[r2SCAN+rVV10 with HSE06 band edges] AgLaOS (102) (P4/nmm)/CdS (110) (F-43m): VBM of the film relative to the substrate = 0.459 eV, CBM of the film relative to the substrate = 0.743 eV
[r2SCAN with HSE06 band edges] W3Sn on amorphous Al2O3 (remark: a learned potential made the glass; doubtful): p-type Schottky barrier = 3.92 eV
[r²SCAN] chalcopyrite silver indium selenide (space group I-42d, tetragonal), -3% axial strain in the [110] direction: lowest Γ-point phonon frequency excluding acoustic modes (imaginary reported as negative) = 22.78 cm⁻¹
[r²SCAN] Ta3Fe8In (space group P3m1, trigonal) (remark: metallic, and in good metals electrons carry most of the heat): bulk/shear modulus ratio = 1.93, longitudinal elastic wave velocity (v_l) = 5.14 km/s, shear wave velocity = 2.85 km/s, mean acoustic wave velocity = 3.17 km/s, θ_Debye = 395 K, minimum lattice contribution to the thermal conductivity = 1.1 W/mK
[HSE06] Ce3BiTe2 (space group P-3m1, trigonal): calculated band gap = 0.00 eV
[r2SCAN+U+rVV10 shifted to the HSE06 gap] NaSn2VBr8 (space group P2/m, monoclinic): calculated onset energy in excess of the band gap E_g = 0.23 eV, E_onset (direct absorption, α = 10/μm) = 3.08 eV, absorption coefficient at 589 nm from direct transitions = 5.2 per μm, ideal PCE at 0.5 μm absorber thickness (direct transitions only) = 21.6 %
[r²SCAN] Ta2Ru5As (space group Pbam): interband part of Im ε(ω) at a photon energy of 0.5 eV = 36, interband part of Im ε(ω) at a photon energy of 0.75 eV = 54, interband part of Im ε(ω) at a photon energy of 1 eV = 30, interband part of Im ε(ω) at a photon energy of 1.25 eV = 24, interband part of Im ε(ω) at a photon energy of 1.5 eV = 32, interband part of Im ε(ω) at a photon energy of 2 eV = 27
[HSE06 + SOC] ferroelectric tin thiohypodiphosphate, electrons in the conduction band: highest power factor normalised by the relaxation time at 300 K = 8.2 ×10¹⁰ W/(m K² s), highest power factor normalised by the relaxation time at 600 K = 17 ×10¹⁰ W/(m K² s), highest power factor normalised by the relaxation time at 900 K = 23 ×10¹⁰ W/(m K² s)